We ran r2SCAN+rVV10 with HSE06 band edges on a S-on-Te antisite (S_{Te}) in SSr3Te2 (space group I4/mmm) (at the defect's most favorable μ limit) and found that its formation energy for E_F in the middle of the band gap is 0.14 eV. We ran r²SCAN on Ba2NiAg3Si2 (space group P3m1) (at 4 GPa) and found that its mean atomic volume is 22.4 Å^3/atom. We ran r²SCAN on La8CoRh3 (space group R-3m) and found that its nearest-neighbour La–Co distance is 2.79 Å and its nearest-neighbour La–Rh distance is 2.85 Å. When a neutral In vacancy (site 2 of 5) in In5AsSb4 (space group Cm) (30-atom cell, from the pure elements) is calculated with SevenNet-l3i5 (machine-learned potential), the E_f is 1.02 eV. When AlCaRh (space group Pnma) is calculated with r²SCAN, the optical reflectivity R at 450 nm is 59 %, the optical reflectivity R at 550 nm is 61 %, the optical reflectivity R at 633 nm is 60 % and the optical reflectivity R at 650 nm is 58 %. When B4Co2Ti(011) surface (space group Immm) (terminated by Co over B) is calculated with r²SCAN, the work function is 4.80 eV. We ran OFR2 on C14 Mn2Ta (remark: in its own antiferromagnetic order) and found that its total magnetic moment per atom is 0.00 μB/atom. When mobile electrons in AsBiSe3 (space group P21/m) is calculated with HSE06+SOC, the Seebeck coefficient at 900 K and a carrier concentration of 1e+19 cm⁻³ is -98 uV/K, the Seebeck coefficient at 900 K and a carrier concentration of 1e+20 cm⁻³ is -208 uV/K and the Seebeck coefficient at 900 K and a carrier concentration of 1e+21 cm⁻³ is -70 uV/K. We ran r2SCAN+rVV10 on Br2CeS2 (space group C2/m) and found that its energy above the ground-state hull is 51 meV/atom, its energy of cohesion is 4.22 eV per atom and its D_calc is 4.04 g/cm3. We ran r²SCAN on Ba2O6PaY (space group C2/m) and found that its energy above the ground-state hull is 0.0 meV/atom, its energy of cohesion is 6.81 eV per atom, its D_calc is 6.85 g/cm3 and its E_form (SOC) is -3.656 eV per atom. We ran r²SCAN on IrSi2Sr (space group Cmcm) and found that its theoretical E_g^SOC is 0.00 eV. We ran r2SCAN+rVV10 on P4/nmm SrHCl(001) on Fd-3m Ge(110), fit 3 and found that its ideal work of separation is 0.186 J m-2, its shortest interatomic distance across the interface is 3.19 Å and its potential step due to the interface dipole is -0.0808 eV. When CoP2U (space group P4/nmm) is calculated with r²SCAN, the ρλ product along the least favorable axis is 55.5 ×10⁻¹⁶ Ω m² and the current spin polarisation P is -63 %. When CoTiZr (space group P21/m) is calculated with r²SCAN, the density of states at the Fermi level is 0.82 per eV per atom. We ran r2SCAN+U on NiTe4O12 (space group P1) and found that its 11 component of the elastic stiffness tensor in Voigt notation is 191 GPa, its 12 component of the elastic stiffness tensor in Voigt notation is 90.5 GPa, its 13 component of the elastic stiffness tensor in Voigt notation is 24.8 GPa, its 22 component of the elastic stiffness tensor in Voigt notation is 220 GPa, its 23 component of the elastic stiffness tensor in Voigt notation is 31.4 GPa and its 33 component of the elastic stiffness tensor in Voigt notation is 261 GPa. When FeK2O6Ru (space group Fm-3m) ((1,1) superlattice) is calculated with BLYP, the total magnetic moment per atom is 0.33 μB/atom.